1. 2H-AlN: GGA-PBE electron effective mass 0.29 m0